Calculations on CuMnBr5 (C2/c) with r²SCAN+U+rVV10 yield a μ_0M_s of 0.19 T and a spin polarization at EF of 100 %.
With r²SCAN+rVV10, we obtain for Rb3Ce2HoS6 (C2/m) a site-projected moment m(Ce), neglecting Ho-4f moments of 0.99 μB.
Calculations on Mg2HfIn (P4/mmm) with r2SCAN meta-GGA yield a C11 of 122 GPa, a C12 of 66.5 GPa, a C13 of 41.4 GPa, a C33 of 119 GPa, a C44 of 59.5 GPa and a C66 of 68.2 GPa.
Calculations on VNi6Pd (P4/mmm) with r2SCAN meta-GGA yield a 450 nm reflectance of 70 %, a 550 nm reflectance of 72 %, a 633 nm reflectance of 73 % and a 650 nm reflectance of 73 %.
With r²SCAN+rVV10, we obtain for La2NiCuBi4 (P-4m2) a formation energy from the elements of -0.64 eV atom⁻¹.
Calculations on Zr6TiSb2 (P-62m) with r2SCAN meta-GGA yield an interband imaginary permittivity ε″ at 0.5 eV of 62, an interband imaginary permittivity ε″ at 0.75 eV of 59, an interband imaginary permittivity ε″ at 1 eV of 47, an interband imaginary permittivity ε″ at 1.25 eV of 32, an interband imaginary permittivity ε″ at 1.5 eV of 32 and an interband imaginary permittivity ε″ at 2 eV of 23.
Calculations on Rh3Ga2Al (P4/mmm) with r2SCAN meta-GGA (remark: without LO-TO splitting) yield a highest Γ-point phonon frequency of 351 cm-1.
With r2SCAN meta-GGA, we obtain for HfTa2Cr8Al (P3m1) an absorption cross section per unit volume of a small sphere in water from 400 to 700 nm of 8.8 μm²/μm³ and an absorption cross section per unit volume of a small sphere in water from 700 to 1350 nm of 3.0 μm²/μm³.
With r2SCAN meta-GGA, we obtain for Sc2Ag4Zn3 (Fmmm) a hyperbolic spectral bandwidth Δ(ħω) of 0.00 eV and a mean imaginary part of the interband dielectric function from 800 to 2500 nm of 38.
Calculations on YCuAuIn (F-43m) with r2SCAN meta-GGA yield a bare conduction-electron plasma energy Ep of 5.29 eV, a ħω of the lowest plasmon of 12.56 eV, a plasmonic quality factor −ε1/ε2 at 633 nm of 0.52, an absorptance averaged over the solar spectrum in the opaque limit of 38 %, a VLT (10 nm film) of 27 % and a mean imaginary part of the interband dielectric function from 800 to 2500 nm of 28.
Calculations on Ag2BeSiO4 (P1) with HSE06 hybrid DFT yield a theoretical band-gap energy of 2.65 eV.
Calculations on TaPd2Pt (I4/mmm) with r2SCAN meta-GGA yield a worst-axis ρ0λ of 17.1 ×10⁻¹⁶ Ω m².
With HSE06 with spin–orbit coupling, we obtain for HgCd2S3 (Cc) an intrinsic conductivity per unit relaxation time (σ/τ) at T = 900 K of 0.00059 ×10¹⁸ per Ω m s.
With r2SCAN meta-GGA, we obtain for WPd9Zn2 (P4/mmm) a NN Pd–Zn separation of 2.69 Å, a first-neighbor distance r(Pd–Pd) of 2.71 Å and a NN W–Pd separation of 2.71 Å.
Calculations on SmPtSi (I41md) with GGA-PBEsol yield a volume per atom of 20.7 Å^3/atom.
Calculations on LaAgGeTe3 (P21/m) with r²SCAN+rVV10 yield an rms displacement u_rms of Ge along [100] at T = 298 K of 0.135 Å, an rms displacement of Ge along the b axis at 298 K of 0.133 Å, a root-mean-square displacement of germanium along the c axis at 298 K of 0.142 Å, an rms displacement u_rms of Te along [100] at T = 298 K of 0.110 Å, an rms displacement of Te along the b axis at 298 K of 0.099 Å and a root-mean-square displacement of tellurium along the c axis at 298 K of 0.107 Å.
Calculations on the (110) facet of LiCa2Si3 (Pnnm) (terminated by Ca over Si and Ca) with r2SCAN meta-GGA yield a workfunction of 3.20 eV.
Calculations on C30H32N6NiO4P2S4 (P-1) with r²SCAN+rVV10 yield an E_VBM − E_VBM(opposite spin) of 0.60 eV and an opposite-spin conduction band edge above the CBM of 0.00 eV.
With r²SCAN+rVV10, we obtain for Ag(111) on ZnO(10−10) (wurtzite structure) (remark: this method failed a lab check: a work of adhesion's change between two substrates) an interfacial work of separation of 1.26 J m-2, an adhesion work (no more than twice the surface energy of the metal) of 1.26 J m-2 and a contact angle θ of 89 degrees.
Calculations on V5Ge3 (I4/mcm) with vdW-DF3-opt2 yield a net spin moment of 0.00 μB per atom.
In experiments on PbO2 (P42/mnm), the formation enthalpy is -276.6 kJ/mol (β, tetragonal, 298 K). With r2SCAN meta-GGA, we obtain for plattnerite (PbO2) a formation energy from the elements of -0.96 eV atom⁻¹.
With GGA-PBEsol, we obtain for Cd4ZnSe2Te3 (Imm2) a formation energy from the elements of -0.45 eV atom⁻¹.
Calculations on the (311) surface of MgRhIn2 (Fm-3m) with r²SCAN+rVV10 yield a γ_surf of 0.54 J m-2.
Calculations on C22H14N2 (P21/c) (under 3 GPa pressure) with r²SCAN+D3(BJ) (remark: without LO-TO splitting) yield a highest Γ-point phonon frequency of 3557 cm-1.
Calculations on Tl3TeF (Pm-3m) with r²SCAN+rVV10 yield an electron band mass of 0.13 m_e.
Calculations on mobile electrons in HgAs2O6 (P-31m) with HSE06 with spin–orbit coupling yield a largest ratio of power factor to scattering time at 300 K of 2.0 ×10¹⁰ W/(m K² s), a largest ratio of power factor to scattering time at 600 K of 5.7 ×10¹⁰ W/(m K² s) and a largest ratio of power factor to scattering time at 900 K of 10 ×10¹⁰ W/(m K² s).
With r²SCAN with spin–orbit coupling, we obtain for KMnGa2(PO4)3·2H2O (C2/c) a spin contribution to the magnetization of 0.20 T.
With r2SCAN meta-GGA, we obtain for Hf2AsP (R3m) an absorption cross section per unit volume of a small sphere in water from 400 to 700 nm of 13 μm²/μm³ and an absorption cross section per unit volume of a small sphere in water from 700 to 1350 nm of 4.7 μm²/μm³.
Calculations on Sr2Ni3Sn2 (Pmma) with r2SCAN meta-GGA yield a convex hull distance ΔE_hull of 97 meV/atom, a cohesive energy of the solid of 3.80 eV atom⁻¹, a calculated density of 6.18 g/cm3 and a SOC-corrected formation energy of -0.358 eV atom⁻¹.
Calculations on YScFe2Ge2C (Cm) with r2SCAN meta-GGA yield a C46 of 2.3 GPa.
Calculations on HgHfCl6 (R-3) with r²SCAN+rVV10 yield a DOS effective mass md* of the conduction band of 1.7 m_e, an effective density of states in the conduction band at 300 K of 5.7e+19 cm^-3, an energy distance from the lowest conduction band to the next of 1.77 eV, a valence-band hole effective mass of 2.6 m_e, a DOS effective mass m*_DOS (holes) of 7.1 m_e and an effective density of states in the valence band at 300 K of 4.8e+20 cm^-3.
With r2SCAN meta-GGA, we obtain for SrRuO4 (I41/a) a 4d orbital population per Ru atom (occupied states) of 5.4, a band center ε_4d − E_VBM of occupied Ru states of -5.85 eV, a 2p orbital population per O atom (occupied states) of 4.8 and a band center ε_2p − E_VBM of occupied O states of -3.92 eV.